DFT results

According to r2SCAN+rVV10, thallium lead ruthenium chloride (TlPbRuCl6) (#163) has an electrons per atom (filled shells, Tl 6s) of 2.0, a band centre from the valence band top (filled shells, Tl 6s) of -4.17 eV, an electrons per atom (filled shells, Tl 6p) of 0.8, an electrons per atom (filled shells, Pb 6s) of 2.0, a band centre from the valence band top (filled shells, Pb 6s) of -7.42 eV and an electrons per atom (filled shells, Pb 6p) of 1.2.
At the r2SCAN+rVV10 level, C22H12N6NiS4 (#2) shows an elastic constant (C11) of 24.7 GPa, an elastic constant (C12) of 15.1 GPa, an elastic constant (C13) of 15.7 GPa, an elastic constant (C22) of 22.1 GPa, an elastic constant (C23) of 12.9 GPa and an elastic constant (C33) of 22.0 GPa.
According to HSE06, scandium tungsten nitride (ScWN3) (#11) (same cell size and shape as YWN3) has a theoretical band gap of 2.3 eV.
According to r2SCAN+U, barium yttrium iron oxide (BaYFe2O5) (#51) has an electrons per atom (filled shells, O 2p) of 5.1 and a band centre from the valence band top (filled shells, O 2p) of -3.69 eV.